NiCr₃O₆ (space group Pc)
functional: r2SCAN+U
volume of the conventional unit cell (20 atoms): 192.2 Å³

HfAgGa2 (space group P4/mmm)
functional: DFT-r2SCAN
volume of the conventional unit cell: 68.37 Å³
number of atoms in the cell: 4

Rb2NaInBr4 (space group P2/m)
functional: SevenNet-l3i5 (machine-learned potential)
volume of the conventional unit cell: 305.3 Å³
number of formula units Z: 1
volume per atom: 38.16 Å³

MgTiCo₂B₈ (space group Amm2)
functional: DFT-r2SCAN
volume of the conventional unit cell: 197.0 Å³
number of formula units Z: 2

AcSbO (space group P4/nmm)
functional: r2SCAN+rVV10
volume of the conventional unit cell: 156.2 Å³
number of formula units Z: 2

VNi (space group I41/amd)
functional: MEAM (force field)
volume of the conventional unit cell: 100.5 Å³
number of atoms in the cell: 8

PbGd2O2 (space group I4/mmm)
functional: DFT-r2SCAN
volume of the conventional unit cell (Z = 2): 213.1 Å³
volume per atom: 21.31 Å³

La2AgAs (space group Cmcm)
functional: PET-MAD-S 1.6 (machine-learned potential)
volume of the conventional unit cell (16 atoms): 482.5 Å³

Os3IrAl5Si (space group P4mm)
functional: DFT-PBEsol
volume of the conventional unit cell (10 atoms): 134.6 Å³

Ba₄TeO₃ (space group Pm3̄m)
functional: OFR2
volume of the conventional unit cell (Z = 1): 222.9 Å³

SrTh2SiBiSb (space group P3m1)
functional: r2SCAN+rVV10
volume of the conventional unit cell (Z = 1): 195.8 Å³
volume per atom: 32.63 Å³

LiVCl₃ (space group C2/m)
functional: r2SCAN+U+rVV10
volume of the conventional unit cell (20 atoms): 414.4 Å³

Ta3Ir3RuAl (space group I4/mmm)
functional: TM
volume of the conventional unit cell (Z = 4): 484.0 Å³

SnGeO4 (space group I41md)
functional: DFT-PBEsol
volume of the conventional unit cell: 259.4 Å³
number of atoms in the cell: 24

Y2AgAl7 (space group P-4m2)
functional: OFR2
volume of the conventional unit cell: 193.4 Å³
number of formula units Z: 1
volume per atom: 19.34 Å³

PtFe₃Mn₄O₁₂ (space group P1̄)
functional: PBE+U
volume of the conventional unit cell: 213.0 Å³
number of formula units Z: 1

Pt₂AgAu (space group P2/m)
functional: SevenNet-0 (machine-learned potential)
volume of the conventional unit cell (Z = 1): 66.55 Å³

TiAuAg₂ (space group P4/mmm)
functional: EAM (force field)
volume of the conventional unit cell: 70.09 Å³
number of formula units Z: 1

InW₂N₃ (space group P6̄m2)
functional: r2SCAN+rVV10
volume of the conventional unit cell (6 atoms): 71.04 Å³

Gd2YAg2Al (space group I4mm)
functional: SevenNet-0 (machine-learned potential)
volume of the conventional unit cell: 591.8 Å³
number of atoms in the cell: 24

NbPd2 (space group I4/mmm)
functional: r2SCAN+D3(BJ)
volume of the conventional unit cell (Z = 2): 93.90 Å³
volume per atom: 15.65 Å³

GdGaO3 (space group R3c)
functional: MACE-MPA-0 (machine-learned potential)
volume of the conventional unit cell (hexagonal axes, Z = 6): 349.6 Å³

Pd5Al2 (space group C2/c)
functional: EAM (force field)
volume of the conventional unit cell: 430.2 Å³
number of formula units Z: 4

ordered Zn₀.₅Hg₀.₅Se (space group Cm)
functional: DFT-HSE06
volume of the conventional unit cell (16 atoms): 418.0 Å³
volume per atom: 26.12 Å³